First-principles data

At the DFT (r2SCAN) level, Ga2MnSSe3 in P1 shows a Mn 3d electron count per atom (filled states) of 5.3, an occupied Mn 3d band center relative to the valence band maximum of -2.59 eV, a Ga 4s electron count per atom (filled states) of 1.0, an occupied Ga 4s band center relative to the valence band maximum of -7.29 eV, a Ga 4p electron count per atom (filled states) of 1.7 and a Se 4p electron count per atom (filled states) of 4.6.